Calculated properties

crystal, space group, functional, result
rubidium platinocyanide, Imma, DFT-r2SCAN, energy above the ground-state hull 0.0 meV/atom; cohesive energy per atom 5.43 eV atom⁻¹; D_calc 3.36 g/cm3; ΔHf (incl. SOC) -0.267 eV atom⁻¹
Mn5Ni, Amm2, BEEF-vdW, density of states N(E) averaged over approximately EF ± 0.2 eV 1.352 states/eV per atom